First-principles data

Q: What does PBEsol give for alpha-scandium (pressurized to 3 GPa)?
A: The ΔV/V_0 is -4.674 %.

Task: estimate the PBEsol result for phi-AgIn2 (I4/mcm) (at 2 GPa).
Answer: ΔV/V_0 -2.745 %

Q: What does PBEsol give for MAX-phase Ti2CGe (pressurized to 3 GPa)?
A: The ΔV/V_0 is -1.715 %.